Computed values

## α-copper metavanadate (P1̄, no. 2), temperature: 300
Boltzmann equation in PET-OMat, on a structure that the potential relaxed and DFT didn't results
remark: without scattering by spins
MLIP-BTE κl ∥ b at 300 K: 3.76 W m-1 K-1
c-axis κ_lat at 300 K from Boltzmann transport with a machine-learned force field: 3.48 W m-1 K-1